Calculations on CaZrGe<sub>2</sub>O<sub>7</sub> in C2 with r²SCAN yield an energy above the hull (EAH) of 5 meV/atom, a cohesive energy of the solid of 5.90 eV/atom and a ρ<sub>calc</sub> of 4.37 g cm⁻³.

Calculations on ordered CdI<sub>0.5</sub>Br<sub>1.5</sub> in C2/m with r2SCAN+rVV10 yield an energy above the hull (EAH) of 8 meV/atom, a cohesive energy of the solid of 2.38 eV/atom, a ρ<sub>calc</sub> of 5.31 g cm⁻³ and a formation energy E<sub>f</sub> calculated with spin–orbit coupling (SOC) of -0.948 eV/atom.

With r2SCAN+rVV10, we obtain for Ba2LaGaSe5 in Cmc21 an energy above the hull (EAH) of 28 meV/atom, a cohesive energy of the solid of 4.74 eV/atom and a ρ<sub>calc</sub> of 5.34 g cm⁻³.

Calculations on Sr<sub>3</sub>Mn<sub>2</sub>PuO<sub>9</sub> in C2/m with r2SCAN+U yield an energy above the hull (EAH) of 52 meV/atom, a ρ<sub>calc</sub> of 6.60 g cm⁻³ and a formation energy E<sub>f</sub> calculated with spin–orbit coupling (SOC) of -2.840 eV/atom.